At the r2SCAN+rVV10 level, an Ag(111) coating on β-gallia-structured Al₂O₃(100) (remark: this method failed a lab check: a work of adhesion's change between two substrates) shows a work of separation of 0.51 J/m^2, an adhesion energy Wad (capped at twice the metal's surface energy) of 0.51 J/m^2 and a contact angle of 126 degrees. In experiments on Ag on Al2O3 (a-Al2O3), the work of adhesion is 0.323 J/m² (liquid metal).
According to r2SCAN+rVV10, the β-KBiS₂(10-14)/zinc-blende ZnTe(110) interface has a work of separation of 0.371 J/m^2, a shortest nearest-neighbour distance across the interface of 2.34 Å and an interface dipole of -1.18 eV.
According to r2SCAN+rVV10, the body-centered tetragonal In(001)/rhombohedral Ni₃C(10-14) interface has a work of separation of 3.19 J/m^2, a shortest nearest-neighbour distance across the interface of 2.56 Å and a contact potential difference of -0.369 eV.
At the r2SCAN+rVV10 level, the tetragonal SrMoO₄(112)/monoclinic YNbO₄(010) interface shows a work of separation of 0.908 J/m^2, a shortest nearest-neighbour distance across the interface of 2.28 Å and an interface dipole of -0.453 eV.
According to r2SCAN+rVV10, the α-Ga(001)/monoclinic Bi₂Se₃O₁₀(110) interface (remark: this method failed a lab check: work of separation) has a work of separation of 0.45 J/m^2.
According to r2SCAN+rVV10, the fcc Co(100)/orthorhombic Ti₃B₄(001) interface has a work of separation of 3.87 J/m^2, a shortest nearest-neighbour distance across the interface of 2.27 Å and a contact potential difference of 0.60 eV.
At the r2SCAN+rVV10 level, Li(110) on Sr-ended SrZrO3(101) (orthorhombic perovskite structure) (remark: this method failed a lab check: a work of adhesion's change between two substrates) shows a work of separation of 0.950 J/m^2, an adhesion energy Wad (capped at twice the metal's surface energy) of 0.951 J/m^2 and a contact angle of 42.7 degrees.
According to r2SCAN+rVV10, the monoclinic HfZrO₄(10-2) [ferroelectric hafnia (210)]/HfO₂(011) [Pbca] interface, coincidence cell 3 has a work of separation of 3.69 J/m^2, a shortest nearest-neighbour distance across the interface of 2.07 Å and an interface dipole of 0.00638 eV.
At the r2SCAN+rVV10 level, the orthorhombic P(010)/cubic CaO(100) interface shows a work of separation of 0.431 J/m^2, a shortest nearest-neighbour distance across the interface of 3.19 Å and an interface dipole of 0.565 eV.
At the r2SCAN+rVV10 level, F-43m ZnTe(111)B on R-3m Bi4Te3(10-14) shows a work of separation of 0.57 J/m^2, a shortest nearest-neighbour distance across the interface of 2.66 Å and an interface dipole of 1.10 eV.
At the r2SCAN+rVV10 level, Fm-3m LiCl(100) on Aea2 Si2CN4(100) shows a work of separation of 0.430 J/m^2, a shortest nearest-neighbour distance across the interface of 1.94 Å and an interface dipole of -1.14 eV.
According to r2SCAN+rVV10, the cubic FeSi(110)/cubic AlP(110) interface has a work of separation of 2.09 J/m^2, a shortest nearest-neighbour distance across the interface of 2.26 Å and an interface dipole of 0.874 eV.